Calculated properties

Q: What does rVV10 give for Sr2SeI2 in No. 166?
A: The mean atomic volume is 38.6 A^3/atom.

Q: What does RPA+ on HSE06's orbitals give for Si migration by the interstitial mechanism in ZnS (zinc-blende, charge 0) (remark: At the highest saddle the closed shell isn't the lowest electronic state; this method missed its lab check)?
A: The energy barrier for migration in three dimensions is 0.77 eV.

Q: What does DFT-r2SCAN give for AlMo5Nb6 in No. 71?
A: The average Bader charge of Nb is 0.54 e, the average Bader charge of Mo is -0.64 e and the average Bader charge of Al is -0.02 e.

Task: estimate the DFT-r2SCAN result for potassium peroxide in No. 194.
Answer: lowest Γ-point phonon frequency excluding acoustic modes (imaginary reported as negative) 76.30 cm-1, mean electronic dielectric constant ε_∞ 2.499, polarization-averaged long-wavelength refractive index 1.581 and extraordinary minus ordinary refractive index 0.068

Q: What does r2SCAN+rVV10 give for C14H14B2N2NiO8S4 in P-1?
A: The E above hull is 224 meV/atom, the E_coh per atom is 5.03 eV per atom and the theoretical density is 1.90 g/cm3.

Q: What does r2SCAN+rVV10 give for tetragonal LaOCl (001)/tetragonal LaOBr (001)?
A: The interface separation energy is 0.615 J/m2, the closest atomic contact across the interface is 3.28 angstrom and the interface dipole potential step ΔV is -0.0466 eV.

Q: What does r2SCAN+U give for RhCoBi2O6 in No. 14?
A: The modulus of elasticity in shear is 55.3 GPa, the Young's modulus of elasticity is 143 GPa, the Poisson coefficient is 0.30, the theoretical density is 9.16 g/cm3, the B is 116 GPa and the universal anisotropy index A^U is 0.32.

Q: What does DFT-r2SCAN give for NiMnCaGe2 in No. 119?
A: The Mn NQCC (absolute value) is 6.94 MHz, the max. NQR freq. (Mn) is 1.93 MHz, the EFG tensor eigenvalue V_zz for Ni is 1.13 ×10²¹ V/m², the Ni quadrupolar asymmetry parameter η_Q is 0.80, the Ni NQCC (absolute value) is 4.42 MHz and the max. NQR freq. (Ni) is 2.43 MHz.

Task: estimate the r2SCAN+rVV10 result for U2CdRb2Te6 in No. 12.
Answer: computed bandgap 0.36 eV

Q: What does DFT-r2SCAN give for Al2Au3NiZr2 in No. 156?
A: The DOS at E_F is 0.44 per eV per atom.

Task: estimate the DFT-r2SCAN result for La5MgIn4 in P4/mmm (remark: metallic, and in good metals electrons carry most of the heat).
Answer: Pugh ratio (K/G) 2.20, longitudinal sound velocity v_L 3.44 km/s, v_t 1.83 km/s, average sound speed v_avg 2.05 km/s, Debye temperature 193 K and minimum phonon thermal conductivity 0.40 W/(m K)

Task: estimate the DFT-r2SCAN result for lithium hexafluorohafnate in No. 162.
Answer: ab-plane effective electron mass 6.3 m_e and m_e* along c 7.1 m_e